When Cu2Zn3O4 (Pca21) is calculated with PET-MAD, harmonic, on a structure that the potential relaxed and DFT didn't, the MLIP ratio of the top to the bottom of the first phonon gap (1 if gapless) is 1.15, the ZPE (MLIP) is 55.8 meV/atom and the S$_{vib}$ (298 K, MLIP) is 222.3 J/(mol K).

We ran PET-MAD, harmonic, on a structure that the potential relaxed and DFT didn't on SrScZrN$_{3}$ (Imm2, no. 44) and found that its MLIP ratio of the top to the bottom of the first phonon gap (1 if gapless) is 1, its ZPE (MLIP) is 59.7 meV/atom and its S$_{vib}$ (298 K, MLIP) is 130.2 J/(mol K).

When Cs$_{2}$Ca$_{3}$I$_{8}$ (C2/m, no. 12) is calculated with a learned potential, harmonic, on a structure that the potential relaxed and DFT didn't, the MLIP ratio of the top to the bottom of the first phonon gap (1 if gapless) is 1.46, the ZPE (MLIP) is 15.9 meV/atom and the S$_{vib}$ (298 K, MLIP) is 690 J/(mol K).

When BiScSnO$_{5}$ (P2$_{1}$/c, no. 14) is calculated with PET-MAD, harmonic, on a structure that the potential relaxed and DFT didn't, the MLIP ratio of the top to the bottom of the first phonon gap (1 if gapless) is 1, the ZPE (MLIP) is 61.6 meV/atom and the S$_{vib}$ (298 K, MLIP) is 167.2 J/(mol K).

When Ni$_{2}$Be$_{5}$Ge (R-3m, no. 166) is calculated with a learned potential, harmonic, on a structure that the potential relaxed and DFT didn't, the MLIP ratio of the top to the bottom of the first phonon gap (1 if gapless) is 1.07, the ZPE (MLIP) is 60.6 meV/atom and the S$_{vib}$ (298 K, MLIP) is 165.6 J/(mol K).

When Sr$_{4}$Mg$_{4}$Co$_{3}$Sn(PO$_{4}$)$_{8}$ (P1, no. 1) is calculated with a learned potential, harmonic, on a structure that the potential relaxed and DFT didn't, the MLIP ratio of the top to the bottom of the first phonon gap (1 if gapless) is 1.02, the ZPE (MLIP) is 85.7 meV/atom and the S$_{vib}$ (298 K, MLIP) is 931 J/(mol K).

When In$_{4}$Te$_{3}$ (Pnnm, no. 58) is calculated with a learned potential, harmonic, on a structure that the potential relaxed and DFT didn't, the MLIP ratio of the top to the bottom of the first phonon gap (1 if gapless) is 1.05, the ZPE (MLIP) is 17.5 meV/atom and the S$_{vib}$ (298 K, MLIP) is 340.9 J/(mol K).

When CuNbO$_{4}$ (I4/mcm, no. 140) is calculated with PET-MAD, harmonic, on a structure that the potential relaxed and DFT didn't, the MLIP ratio of the top to the bottom of the first phonon gap (1 if gapless) is 1, the ZPE (MLIP) is 73.3 meV/atom and the S$_{vib}$ (298 K, MLIP) is 96.6 J/(mol K).

We ran a learned potential, harmonic, on a structure that the potential relaxed and DFT didn't on Ba$_{2}$Nd$_{7}$P$_{6}$ (R-3m, no. 166) (element: Ba) and found that its MLIP ratio of the top to the bottom of the first phonon gap (1 if gapless) is 1.31, its ZPE (MLIP) is 29.1 meV/atom, its S$_{vib}$ (298 K, MLIP) is 556 J/(mol K) and its average vibrational frequency of Ba from a machine-learning potential is 56 1/cm.

When MnGe$_{3}$S$_{8}$F$_{48}$ (C2/m, no. 12) is calculated with a learned potential, harmonic, on a structure that the potential relaxed and DFT didn't, the MLIP ratio of the top to the bottom of the first phonon gap (1 if gapless) is 1.1, the ZPE (MLIP) is 67.7 meV/atom and the S$_{vib}$ (298 K, MLIP) is 1440 J/(mol K).

We ran PET-MAD, harmonic, on a structure that the potential relaxed and DFT didn't on Ca4AuSb3 (Cc) and found that its MLIP ratio of the top to the bottom of the first phonon gap (1 if gapless) is 1, its ZPE (MLIP) is 22.0 meV/atom and its S$_{vib}$ (298 K, MLIP) is 343.2 J/(mol K).

When LaFe$_{4}$Si$_{2}$ (P6$_{3}$/mmc, no. 194) is calculated with PET-OMat, harmonic, on a structure that the potential relaxed and DFT didn't, the MLIP ratio of the top to the bottom of the first phonon gap (1 if gapless) is 1.13, the ZPE (MLIP) is 40.6 meV/atom and the S$_{vib}$ (298 K, MLIP) is 189.0 J/(mol K).